Calculated properties

Compound  Space group  Functional  Result
monoclinic BiLaO2Se  P21/m  HSE06  unit cell volume 210.2 Å³; number of formula units Z 2; volume per atom 21.02 Å³
monoclinic thallium manganese indium chloride TlMn2In2Cl7  C2/m  r2SCAN+U+rVV10  unit cell volume (Z = 2) 637.4 Å³
tetragonal SiGe  I-4m2  PBE  conventional cell volume 265.2 Å³; number of formula units Z 6
Li3ScSe3  R-3  r²SCAN  cell volume (hexagonal axes, Z = 6) 855.5 Å³
cubic mercury indium sulfide HgIn2S4  Fd-3m  HSE06+D3  cell volume V (56 atoms) 1255 Å³
rock-salt BaTe  Fm-3m  PBE  unit cell volume 354.3 Å³; number of formula units Z 4
tetragonal indium antimonide InSb  P4/nmm  PET-OMAD-S (machine-learned potential)  volume of the conventional unit cell 110.3 Å³; number of atoms in the cell 4
rhombohedral hafnium niobium carbide Hf3Nb2C5  R-3m  MACE-MPA-0 (machine-learned potential)  unit-cell volume (hexagonal axes, Z = 3) 362.4 Å³; volume per atom 12.08 Å³
La2YSe3  Fddd  r2SCAN+rVV10  unit cell volume 2549 Å³; number of formula units Z 16
HfO2  P42/nmc  LDA  cell volume 63.14 Å³; number of atoms in the cell 6; volume per atom 10.52 Å³
hexagonal Zr-Al compound Zr3Al  P63/mmc  PBEsol  cell volume V 163.0 Å³; number of formula units Z 2
tetragonal U3N2Te2  I4/mmm  PBE  volume of the conventional unit cell (14 atoms) 299.0 Å³; volume per atom 21.36 Å³
V2CSn MAX phase  P63/mmc  HSE06  unit-cell volume 106.3 Å³; number of formula units Z 2
monoclinic Li5SbO5  C2/m  N12  unit-cell volume 209.9 Å³; number of formula units Z 2
Cr6NiPt  Pm-3  r2SCAN+rVV10  cell volume V (8 atoms) 94.14 Å³; volume per atom 11.77 Å³
In3GaP4  R3m  PBEsol  unit cell volume (hexagonal axes) 577.5 Å³; number of formula units Z 3